Calculated properties

WC gives SrCaTi4O10 (space group P1) (-3% equibiaxial strain in (100), other strain components zero) a computed Eg of 2.9 eV.
DFT (r2SCAN) gives gadolinium zirconate (space group Fd-3m) a maximum local magnetic moment of 6.86 μ_B, a magnetization of 0.00 T and a ferromagnetic stabilization energy relative to the lowest competing magnetic order of -2 meV per magnetic atom.
hybrid DFT (HSE06) predicts that a Co8Cu(001) slab (space group I4/mmm) (film thickness 5.2 Å) has a computed Eg of 0.0 eV.
DFT (r2SCAN) gives WRhPt (space group Imm2) a Re εr at 633 nm wavelength of 12 and an imaginary permittivity ε″ at 633 nm of 34.
DFT (r2SCAN) gives LaSc4Au5 (space group P4/mmm) an average partial charge on lanthanum by Bader partitioning of 1.30 e, an average partial charge on scandium by Bader partitioning of 1.66 e and an average partial charge on gold by Bader partitioning of -1.59 e.
DFT (r2SCAN) gives Nb2Fe3Ir (space group R-3m) a N(EF) of 0.95 per eV per atom.
DFT (r2SCAN) gives a Hf2TcCo(211) slab (space group Fm-3m) a surface energy σ of 2.7 J/m².
Boltzmann equation in r2SCAN gives BaMgO2 (space group P3_121) a coherence fraction κC/(κP + κC) at 300 K from r2SCAN BTE calculations of 9.62 %, a r2SCAN Boltzmann-transport lattice thermal conductivity anisotropy (highest/lowest direction) at 300 K of 1.05, a smallest principal value of the lattice thermal conductivity tensor at 300 K from the Boltzmann transport equation with r²SCAN of 4.19 W/m-K, an average phonon broadening relative to mode frequency at 300 K from the BTE with the r2SCAN functional of 2.29 % and a directionally averaged lattice thermal conductivity κL at 300 K from the r2SCAN phonon BTE of 4.26 W/m-K.